When intermetallic Pt₂CuAl₅ (Pm) is calculated with DFT (PBE), the unit cell volume (8 atoms) is 120.6 Å³.
We ran r2SCAN+rVV10 on C17H15N2O2 (Cc) and found that its unit cell volume is 1269 Å³ and its number of formula units Z is 4.
We ran DFT (r2SCAN) on Rb2KIrO6 (C2/m) and found that its unit cell volume (20 atoms) is 345.4 Å³.
We ran PBE+D3(BJ) on MoSSe (Imm2) and found that its unit cell volume is 444.4 Å³, its number of atoms in the cell is 24 and its volume per atom is 18.52 Å³.